compound; symmetry; system; theory; effective plasma frequency ωp from the DMFT optical spectral weight below 0.5 eV [eV]
scandium titanium nitride (ScTi3N4); R-3m; double counting: following, bands: r2scan, kelvin: 600, wavelength: 5000; r²SCAN+DMFT at 600 K with no U on the anions, paramagnetic, from the conductivity under 0.5 eV; 5.99